{"formula": "Na2USiO6", "sg": "P-1", "xc": "r2SCAN", "volume of the unit cell [Å³]": 283.0, "number of formula units Z": 2}
{"formula": "Sc3S2", "sg": "R-3c", "xc": "r2SCAN", "volume of the conventional unit cell (hexagonal axes) [Å³]": 597.3, "number of atoms in the cell": 30}
{"formula": "Co2CuAl3", "sg": "P4/mmm", "xc": "r2SCAN", "unit-cell volume (Z = 1) [Å³]": 70.61}
{"formula": "ScPdSn", "sg": "P-62m", "xc": "r2SCAN", "cell volume V (9 atoms) [Å³]": 175.6}
{"formula": "Li2TaNbO6", "sg": "Imm2", "xc": "r2SCAN", "conventional cell volume [Å³]": 248.0, "number of atoms in the cell": 20}
{"formula": "Eu4Cu3In8Ga8", "sg": "P4/mmm", "xc": "PBE+U", "unit cell volume [Å³]": 519.6, "number of atoms in the cell": 23}
{"formula": "Ga3P2As", "sg": "Imm2", "xc": "LDA", "cell volume (Z = 2) [Å³]": 249.4}
{"formula": "Nb2Ir3Ru3", "sg": "P-3m1", "xc": "HSE06", "unit-cell volume [Å³]": 230.9, "number of atoms in the cell": 16, "volume per atom [Å³]": 14.43}
{"formula": "NaFeO3", "sg": "R-3", "xc": "PBEsol", "unit cell volume (hexagonal axes, Z = 6) [Å³]": 327.3}
{"formula": "Ga2O2(SeO3)", "sg": "P-1", "xc": "r2SCAN+rVV10", "unit-cell volume (Z = 2) [Å³]": 214.7, "volume per atom [Å³]": 13.42}
{"formula": "YCoGa5", "sg": "P4/mmm", "xc": "mBEEF", "unit cell volume (7 atoms) [Å³]": 117.7}
{"formula": "Li4PoTe", "sg": "P4/mmm", "xc": "optPBE-vdW", "cell volume (Z = 1) [Å³]": 145.4, "volume per atom [Å³]": 24.23}
{"formula": "YbNb(PO4)2", "sg": "C2/m", "xc": "r2SCAN", "volume of the conventional unit cell [Å³]": 306.7, "number of formula units Z": 2}
{"formula": "BiInSb2Te6", "sg": "Imm2", "xc": "PBEsol", "volume of the unit cell (20 atoms) [Å³]": 623.4}
{"formula": "Ca2AuN", "sg": "Cmcm", "xc": "r2SCAN", "cell volume V (Z = 4) [Å³]": 314.6}
{"formula": "Ni2Ge (dinickel germanide)", "sg": "P63/mmc", "xc": "MACE-MPA-0 (machine-learned potential)", "volume of the unit cell [Å³]": 71.24, "number of atoms in the cell": 6, "volume per atom [Å³]": 11.87}
{"formula": "Y4P3S", "sg": "I4/mmm", "xc": "r2SCAN+rVV10", "unit cell volume [Å³]": 355.8, "number of atoms in the cell": 16}
{"formula": "La2NiPdSb2", "sg": "P-6m2", "xc": "r2SCAN", "volume of the conventional unit cell [Å³]": 148.6, "number of atoms in the cell": 6, "volume per atom [Å³]": 24.76}
{"formula": "CuInF6", "sg": "R-3", "xc": "r2SCAN", "unit cell volume (hexagonal axes, Z = 3) [Å³]": 299.3}
{"formula": "IrS2 (iridium disulfide)", "sg": "Pnma", "xc": "PBE+D3", "conventional cell volume [Å³]": 397.2, "number of atoms in the cell": 24}
{"formula": "LaGaSiO", "sg": "P4/nmm", "xc": "PBEsol", "unit-cell volume (8 atoms) [Å³]": 149.0}
{"formula": "Au2Cu", "sg": "I4/mcm", "xc": "SevenNet-0 (machine-learned potential)", "cell volume (Z = 4) [Å³]": 195.8, "volume per atom [Å³]": 16.32}
{"formula": "zinc-blende boron nitride", "xc": "r2SCANh", "unit cell volume (8 atoms) [Å³]": 46.72}
{"formula": "Li2Al4PtNi", "sg": "R-3m", "xc": "PET-OMat-S (machine-learned potential)", "volume of the conventional unit cell (hexagonal axes, Z = 3) [Å³]": 322.1}